When YMoN2 [P-1] is calculated with r²SCAN, the unit-cell volume (Z = 4) is 189.9 Å³ and the volume per atom is 11.87 Å³. When antiperovskite Cr3PtN is calculated with SevenNet-0 (machine-learned potential) (remark: not the ground state), the conventional cell volume (Z = 1) is 56.73 Å³ and the volume per atom is 11.35 Å³. We ran PBEsol on SrMg2Sb2O8 [R-3] and found that its unit cell volume (hexagonal axes, Z = 3) is 515.7 Å³. When PbBi2O6 [P-31m] is calculated with MACE-MPA-0 (machine-learned potential), the unit cell volume is 150.7 Å³ and the number of atoms in the cell is 9. When Ga2AlP3 [Cc] is calculated with SevenNet-0 (machine-learned potential), the unit cell volume is 501.2 Å³ and the number of atoms in the cell is 24. When Cu2CdSiS2Se2 [Fmm2] is calculated with OFR2, the unit cell volume (Z = 4) is 651.2 Å³. We ran r²SCAN on Li2ReAl [P4/nmm] and found that its cell volume V is 131.1 Å³, its number of formula units Z is 2 and its volume per atom is 16.39 Å³. When nickel germanide [P6/mmm] is calculated with r²SCAN, the unit cell volume (6 atoms) is 83.40 Å³.